First-principles data

Task: estimate the r2SCAN meta-GGA result for LaCu2Al2 [I4/mmm].
Answer: resistivity times mean free path along worst axis 17.8 ×10⁻¹⁶ Ω m²

Q: What does MACE-MPA-0 (machine-learned potential) give for Al5PBi2Sb2 [R3m]?
A: The shear modulus (Hill average) is 20.57 GPa, the Young's modulus (Hill average) is 54.77 GPa, the elastic constant C11 is 83.00 GPa, the elastic constant C12 is 39.13 GPa, the elastic constant C13 is 37.28 GPa and the elastic constant C33 is 94.46 GPa.

Task: estimate the r2SCAN meta-GGA result for LaYIn4 [P6/mmm].
Answer: net magnetic moment 0.0 μB per atom

Task: estimate the r2SCAN meta-GGA result for Y2Mg3 [P4/mmm].
Answer: shear modulus 25.8 GPa, Young's modulus 64.4 GPa, Poisson ratio 0.25, density 3.12 g/cm³, hydrostatic bulk modulus 42.5 GPa and universal anisotropy index 2.1

Q: What does r²SCAN+rVV10 give for Hg2ZnSe2S [Cmc21]?
A: The volume is 25 Å³ per atom.

Task: estimate the HSE06 hybrid DFT result for Cs2CdP2O7 [Pnma].
Answer: calculated band gap 5.3 eV

Task: estimate the TPSSh result for KInS2 [R3m] (fixed TlInS2 cell).
Answer: calculated smallest direct gap 2.887 eV

Q: What does r2SCAN meta-GGA give for Y5AgZn2 [I4/mcm]?
A: The states at the Fermi level per eV per atom of its element (Y 4d) is 1.20, the states at the Fermi level per eV per atom of its element (Ag 4d) is 0.048 and the states at the Fermi level per eV per atom of its element (Zn 3d) is 0.012.